DFT results

Crystal	Symmetry	System	observed	Theory	Remark	Result
AlCo₂Ge₂	P3̄m1	-	-	r2SCAN	-	11 component of the elastic stiffness tensor in Voigt notation 237 GPa; 12 component of the elastic stiffness tensor in Voigt notation 80.4 GPa; 13 component of the elastic stiffness tensor in Voigt notation 102 GPa; 33 component of the elastic stiffness tensor in Voigt notation 368 GPa; 44 component of the elastic stiffness tensor in Voigt notation 60.2 GPa; 14 component of the elastic stiffness tensor in Voigt notation 8.6 GPa
Ag3AsS3	R3c	-	-	r2SCAN	-	m*_DOS (electrons) 1.1 m₀; electron effective density of states (Nc) at 300 K 3e+19 cm⁻³; spacing of the two lowest CBs 0.46 eV; hole mass 0.57 m₀; valence band DOS mass 0.60 m₀; 300 K effective density of valence-band states NV 1.2e+19 cm⁻³
Fe₂NbBa₃S₉	P3̄m1	P = 2 GPa	-	HSE06	-	theoretical band gap 0.00 eV
perovskite InBiO₃	Pna2₁	-	-	r2SCAN	-	electron polaron level below the CBM 1.84 eV; stabilization energy due to electron self-trapping 0.51 eV; depth of the self-trapped electron level on Bi 1.84 eV
MoₓW₁₋ₓSe₂ (x = 0.75)/PtSeTe bilayer	-	-	-	r2SCAN+rVV10 with HSE06 band edges	this method failed a lab check: barrier for holes	valence band offset of PtSeTe with respect to Mo₀.₇₅W₀.₂₅Se₂ 0.620 eV
ZnSO₄·H₂O(111̄) slab	C2/c	terminated by O over SOH, from the bulk band edges	-	HSE06	-	surface ionization potential 9.85 eV
RbIn2TaCl8	P2/m	-	-	r2SCAN + SOC	-	r2SCAN-calculated gap including spin-orbit effects 1.04 eV
Ir₂MgBa₃O₉(101̄0) slab	P6₃/mmc	terminated by a half layer of Ba₂Mg₂ over O	-	r2SCAN	-	sphere-integrated magnetisation of the outermost iridium atoms 0.76 Bohr magnetons
Ni₃Fe₄P₆O₂₄(011̄) slab	P1̄	terminated by O (out of NiO₂) over NiO (out of NiO₂) and PO₂, from the bulk band edges	-	HSE06	-	CBM depth below vacuum 5.20 eV
SnCd₃O	Pm3̄m	with the lattice vectors of Ca₃SnO	-	HSE06	-	theoretical band gap 0.00 eV
Sn₂ZnCdCu₄S₈	P4̄2m	zinc vacancy (V_Zn), growth conditions most conducive to defect formation	-	r2SCAN with HSE06 band edges	further charges may be stable	defect formation energy E^f for a mid-gap Fermi level 1.36 eV
W₂B	I4/mcm	neutral tungsten vacancy (V_W), W-rich conditions	-	r2SCAN	-	E_f 2.45 eV
AgLa₂F₈	C2/m	-	-	r2SCAN	-	m*_DOS (electrons) 14 m₀; electron effective density of states (Nc) at 300 K 1.4e+21 cm⁻³; energy separation to the next conduction band of the same spin 4.14 eV; hole mass 13 m₀; valence band DOS mass 12 m₀; 300 K effective density of valence-band states NV 1e+21 cm⁻³
MgMo2Si2	P4/mbm	(100) surface, 13.2 Å film	-	r2SCAN+SOC	-	theoretical band gap 0.00 eV
CoZnF₄	P2₁/c	-	-	r2SCAN+U	-	ΔHf -2.48 eV atom⁻¹
Hf3Zr4	P63/m	-	-	r2SCAN	-	number of electrons in occupied 5d states per Hf atom 3.0; mean energy of the filled hafnium 5d states measured from the Fermi level -1.69 eV; number of electrons in occupied 4d states per Zr atom 3.1; mean energy of the filled zirconium 4d states measured from the Fermi level -1.61 eV
YLa₃O₆(110) slab	Ia3̄	terminated by LaO₂ over Y₂O₂, from the bulk band edges	-	HSE06	-	CBM depth below vacuum 0.90 eV
sillimanite (Al2SiO5)	Pnma	O vacancy, site 4c at 0.0 0.25 0.52, in the growth that favours it most	-	r2SCAN with HSE06 band edges	further charges may be stable	formation energy in the +2 charge state with the Fermi level at the valence band maximum -6.06 eV; formation energy in the +1 charge state with the Fermi level at the valence band maximum -1.64 eV; formation energy in the 0 charge state with the Fermi level at the valence band maximum 1.39 eV
alpha-GaN	-	germanium–lithium complex (Ge_Ga–Li_Ga)	-	r2SCAN	-	E(d = 4.5 Å) − E(nearest pair) for q = -1 (lowest found) 0.33 eV
Ag₈Se₆S	Pm3̄	-	-	r2SCAN+rVV10	-	number of electrons in occupied 4d states per Ag atom 9.8; mean energy of the filled silver 4d states measured from the valence band edge -3.71 eV; number of electrons in occupied 4p states per Se atom 4.6; mean energy of the filled selenium 4p states measured from the valence band edge -3.44 eV; number of electrons in occupied 3p states per S atom 5.0; mean energy of the filled sulfur 3p states measured from the valence band edge -3.37 eV
Sb₂Se₃	Fdd2	n-type conduction	-	HSE06 + SOC	-	maximum power factor divided by relaxation time at 300 K 9.6 ×10¹⁰ W/(m K² s); maximum power factor divided by relaxation time at 600 K 33 ×10¹⁰ W/(m K² s); maximum power factor divided by relaxation time at 900 K 59 ×10¹⁰ W/(m K² s)
interface between cobalt aluminide (110) and TiO2-terminated strontium titanate (001)	-	-	-	r2SCAN+rVV10	this method failed a lab check: a work of adhesion's change between two substrates	work of separation 1.50 J m-2; interfacial work of adhesion (bounded above by 2γ of the metal) 1.50 J m-2; wetting angle 116 deg
La₄Ba₃O₉	R3	-	-	r2SCAN	without LO-TO splitting	ω_max(Γ) 595 cm^-1
CoNi	I41/amd	-	-	r2SCAN + SOC	-	orbital magnetic moment of cobalt with spins along c 0.071 Bohr magnetons; orbital magnetic moment of nickel with spins along c 0.036 Bohr magnetons; orbital moment per Co atom (M ∥ a) 0.069 Bohr magnetons; orbital moment per Ni atom (M ∥ a) 0.043 Bohr magnetons
Ni₂CaSi	P6₃/mmc	-	-	r2SCAN	-	Ni quadrupolar coupling constant CQ (absolute value) 15.2 MHz; highest-frequency Ni NQR line 7.62 MHz; Vzz at the Si nucleus 5.77 ×10²¹ V/m²; silicon electric field gradient (EFG) asymmetry parameter 0.00
Ba2ZnN2	I4/mmm	Zn vacancy	-	r2SCAN with HSE06 band edges	-	zero-phonon transition energy for electron capture by the q = +3 defect 0.90 eV; relaxation energy for electron capture in charge state +3 0.66 eV; mean phonon energy Eph for capture of an electron by the +3 charge state 74 meV; classical electron capture barrier for charge state +3 0.02 eV
PdPb₂LiO₆	P2₁/c	-	-	r2SCAN	-	reflectance at 450 nm 28 %; reflectance at 550 nm 28 %; reflectance at 633 nm 25 %; reflectance at 650 nm 24 %
InSiS3	P-31m	-	-	r2SCAN+rVV10	-	pressure derivative of the highest mode frequency 3.7 cm-1/GPa; mode gamma of the highest-energy phonon 0.17; minimum phonon Gruneisen parameter with a low-frequency cutoff of 50 cm-1 -0.2; bulk modulus (K) 27 GPa
CaZnC₂O₆	R3̄	-	density 3.45 g/cm³ (minrecordite)	r2SCAN	-	shear modulus of elasticity 41.9 GPa; E 111 GPa; negative ratio of transverse to axial strain 0.32; theoretical density 3.50 g/cc; bulk modulus B 101 GPa; universal anisotropy index A^U 1.4
Sn₂ZnSiO₅	P1	-	-	r2SCAN+rVV10	-	theoretical band gap 0.33 eV
SnBa₄Sb₄	P4₂/nmc	-	-	r2SCAN	-	r2SCAN band gap before spin-orbit correction 0.16 eV
Zn₃Pd₄La₂Ge	P4̄m2	-	-	r2SCAN	-	volume-normalized absorption cross section of a small nanosphere in water (400–700 nm) 23 μm²/μm³; volume-normalized absorption cross section of a small nanosphere in water (700–1350 nm) 5.0 μm²/μm³